bcc Ba, at 4.5 GPa
functional: DFT (PBE)
mean Fermi speed: 4.678 10⁵ m/s
free-carrier plasma energy averaged over all directions: 4.263 eV
direction-averaged ρλ: 14.61 10⁻¹⁶ Ω m²

BeCrCl4 in P42/mcm
functional: r2SCAN+U
crystallographic density Dx: 1.98 g/cm³
energy above the convex hull of competing phases: 45 meV atom⁻¹

tetragonal MnTa2O6 in P4_2/mnm
functional: r2SCAN meta-GGA
net spin moment: 0.00 Bohr magnetons per atom

triclinic LaYCl6 in P-1
functional: r2SCAN meta-GGA
net spin moment: 0.00 Bohr magnetons per atom

OsO2 in P42/mnm
functional: r2SCAN meta-GGA
reflectance difference between polarizations at 555 nm: 2 points

monoclinic In2Ga4O9 in C2/m
functional: an optimally tuned hybrid (PBE-based)
tuned fraction of short-range exact exchange: 26.8 %
spread Ω of the Wannier function used in the optimal tuning: 1.07 Å²

BiSb3Se3Te3 in Pm, sheet, 2 layers
functional: PBE+D3(BJ)
cleaving energy: 0.45 J/m²

monoclinic MnVOF3 in Pc
functional: r2SCAN+rVV10
average volume per atom: 11.6 Å3/atom

tetragonal Ti2RuAl in P4/mmm, at the lattice parameters of Ti2RuCu
functional: DFT (PBEsol)
K0: 206 GPa

BaCuSbSe3 in P21/m
functional: HSE06 hybrid DFT
calculated Eg^dir: 1.37 eV
crystallographic density Dx: 5.67 g/cm³

tetragonal InAl2P2Sb in I-4m2
functional: DFT-LDA
formation enthalpy: -0.28 eV atom⁻¹

α-SnS in Pnma, sheet, 2 layers
functional: rev-vdW-DF2
cleaving energy: 0.52 J/m²

NaCl-type SnAs, [001] axis strained uniaxially by +2%
functional: r2SCAN meta-GGA
average volume per atom: 24.1 Å3/atom

orthorhombic NbMnCo in Cmcm
functional: r2SCAN meta-GGA
crystallographic density Dx: 8.48 g/cm³
cohesive energy Ec: 4.88 eV atom⁻¹
N(EF): 0.94 per eV per atom

orthorhombic Li2ZrF6 in Fddd
functional: r2SCAN meta-GGA
calculated Eg^dir: 7.71 eV

rhombohedral LiCuO2 in R-3m
functional: DFT (PBEsol)
crystallographic density Dx: 4.96 g/cm³

orthorhombic Sc3CoC4 in Immm
functional: r2SCAN meta-GGA
crystallographic density Dx: 4.55 g/cm³
energy above the convex hull of competing phases: -50 meV atom⁻¹
cohesive energy Ec: 6.44 eV atom⁻¹
N(EF): 0.35 per eV per atom

orthorhombic Ba2MnScO5 in Pmc2_1
functional: r2SCAN+U
site magnetic moment (max.): 3.27 Bohr magnetons
spontaneous magnetization: 0.00 T
energetic preference for ferromagnetism over the lowest-lying alternative ordering: -9.9 meV per magnetic atom

hcp Pb(10-10) slab, d_slab = 17.9 Å
functional: rev-vdW-DF2
work function Φ: 3.95 eV
lab value: Pb (fcc, Fm-3m): work function = 4.25 eV (photoelectric emission)

chalcopyrite MgGeP2
functional: r2SCANh
calculated bandgap: 2.19 eV
lab value: MgGeP2 (sphalerite, F-43m): band gap = 2.0 eV

rhombohedral Ni3CdSnS2 in R-3m
functional: DFT (PBEsol)
net spin moment: 0.00 Bohr magnetons per atom

monoclinic Cs2LiAs7 in P2_1
functional: HSE06 hybrid DFT
calculated bandgap: 2.14 eV

natrochalcite-type NaNi2Mo2O10H3
functional: r2SCAN+U
calculated bandgap: 3.41 eV

orthorhombic Ag2HfMoF12 in Cmmm, [010] axis strained uniaxially by +1%
functional: PBE0
remark: doubtful: the step to a band edge, which was taken from another method's bands, may not hold here
calculated minimum direct band gap: 1.480 eV